Simulation summary

DFT-r2SCAN predicts that hexagonal CaSc3 (No. 187) has a CIELAB lightness L* of 81, a CIELAB a* (+ red, − green) of -3, a b* value of 0.00 and a metric chroma C*ab of 3.
DFT-r2SCAN gives Ti6PtTe2 (P-62m) a CIELAB lightness L* of 79, a CIELAB a* (+ red, − green) of 4, a b* value of 3 and a metric chroma C*ab of 5.
DFT-r2SCAN gives cubic Ca12MgAg6 (No. 204) a CIELAB lightness L* of 87, a CIELAB a* (+ red, − green) of -1, a b* value of 6 and a metric chroma C*ab of 7.
DFT-r2SCAN predicts that MgHf2Pt3 (Imma) has a CIELAB lightness L* of 73, a CIELAB a* (+ red, − green) of 3, a b* value of 16 and a metric chroma C*ab of 16.
DFT-r2SCAN predicts that Mg8IrCu2 (C2/m) has a CIELAB lightness L* of 86, a CIELAB a* (+ red, − green) of -2, a b* value of 1 and a metric chroma C*ab of 2.
DFT-r2SCAN gives orthorhombic SrMgPtGa2 (No. 44) a CIELAB lightness L* of 84, a CIELAB a* (+ red, − green) of -4, a b* value of 9 and a metric chroma C*ab of 10.